Q: What does r2SCAN give for Mg$_{16}$GaAl$_{12}$ in I-43m, No. 217?
A: The bare plasma frequency ω$_{pl}$ is 4.45 eV, the square root of the mean-square Fermi velocity is 6.96 ×10⁵ m/s and the ρλ is 19.2 ×10⁻¹⁶ Ω m².

Task: estimate the r2SCAN result for HfTi2C3 in P-3m1.
Answer: bare plasma frequency ω$_{pl}$ 3.75 eV, square root of the mean-square Fermi velocity 6.77 ×10⁵ m/s, ρλ 24.6 ×10⁻¹⁶ Ω m², lowest plasma frequency ω$_{p}$ 3.72 eV, max. plasma freq. 3.81 eV and resistivity × MFP along the best axis 23.5 ×10⁻¹⁶ Ω m²

Task: estimate the r2SCAN+rVV10 result for Ba$_{2}$Y$_{3}$Te$_{6}$ in C2/m, No. 12.
Answer: bare plasma frequency ω$_{pl}$ 2.33 eV, square root of the mean-square Fermi velocity 5.00 ×10⁵ m/s, ρλ 46.5 ×10⁻¹⁶ Ω m², lowest plasma frequency ω$_{p}$ 2.07 eV, max. plasma freq. 2.47 eV and resistivity × MFP along the best axis 41.4 ×10⁻¹⁶ Ω m²

Q: What does r2SCAN give for MnCo$_{5}$ in P-62m, No. 189?
A: The bare plasma frequency ω$_{pl}$ is 5.92 eV, the square root of the mean-square Fermi velocity is 4.65 ×10⁵ m/s, the ρλ is 8.95 ×10⁻¹⁶ Ω m², the lowest plasma frequency ω$_{p}$ is 5.63 eV, the max. plasma freq. is 6.06 eV and the resistivity × MFP along the best axis is 8.58 ×10⁻¹⁶ Ω m².